| formula | symmetry | system | theory | remark | result |
|---|---|---|---|---|---|
| Cs2KAl3Bi3H3 | #146 | - | PBEsol | - | hole conductivity effective mass (directional harmonic mean) 0.103 m_0; G_Hill 14.57 GPa; Hill Young's modulus EH 36.34 GPa; maximum phonon frequency at Γ (simulation cell) 1559 1/cm; alloy formation enthalpy from the P3m1 parent compounds CsAlBiH and KAlBiH 2.081 meV per atom; Poisson's ratio (Hill) 0.247 |
| ZnTlN3O6 | #146 | - | SCAN | doubtful | hole conductivity effective mass (directional harmonic mean) 1.532 m_0 |
| Ba4BiTeSBr | I-4m2 | - | rev-vdW-DF2 | - | hole conductivity effective mass (directional harmonic mean) 0.304 m_0 |
| LuTaN2O | #46 | - | r²SCAN | - | hole conductivity effective mass (directional harmonic mean) 1.332 m_0 |
| YCd2BiO6 | #146 | - | MGGAC | - | hole conductivity effective mass (directional harmonic mean) 3.328 m_0 |
| zinc-blende BeS | F-43m | +0.75% biaxial strain in the (111) plane | PBEsol | - | hole conductivity effective mass (directional harmonic mean) 0.476 m_0; E_strain 1.097 meV per atom; mean biaxial stress (tension positive) 1.688 GPa |
| ordered Mg1.5Zn0.5InPN4 | #1 | same cell size and shape as Mg3ZnGa2P2N8 | PBEsol | - | hole conductivity effective mass (directional harmonic mean) 1.222 m_0 |
| BaCa2O3 | #71 | - | PBEsol | doubtful | hole conductivity effective mass (directional harmonic mean) 0.829 m_0 |